Simulation summary

| crystal | symmetry | case | functional | remark | average volume per atom [Å3/atom] |
|---|---|---|---|---|---|
| PdCuAg | I4mm, tetragonal | - | r²SCAN | - | 15 |
| MgPd<sub>2</sub>Zn | P4/mmm, tetragonal | - | SevenNet-0 (machine-learned potential) | doubtful: it relaxed to a cell whose proportions differ from the given one's by over 8% | 15 |
| Cs<sub>2</sub>YScO<sub>4</sub> | P-3m1, trigonal | - | SevenNet-l3i5 (machine-learned potential) | - | 18 |
| RhZn<sub>2</sub>Al | I-4m2, tetragonal | - | r²SCAN | - | 14 |
| CrNiSi<sub>2</sub> | P2<sub>1</sub>, monoclinic | - | r²SCAN | - | 12 |
| CsRbCuF<sub>4</sub> | Cmcm, orthorhombic | - | r²SCAN+U | - | 18 |
| Ca<sub>2</sub>NiRhO<sub>6</sub> | P2<sub>1</sub>/c, monoclinic | - | r²SCAN+U | - | 11 |
| YNi<sub>4</sub>P<sub>2</sub> | P4<sub>2</sub>/mnm, tetragonal | - | r²SCAN | - | 13 |
| In<sub>2</sub>SiTe | I-42d, tetragonal | - | r²SCANh | - | 32 |
| PtVGeSi | P4mm, tetragonal | - | LDA | - | 14 |
| Ag2Au2Sb | P4/mbm | - | r²SCAN | - | 20 |
| Hf<sub>2</sub>RuAl<sub>3</sub> | P6<sub>3</sub>/mmc, hexagonal | under uniaxial strain of +1.2% in the [11-20] direction | HSEsol | - | 16 |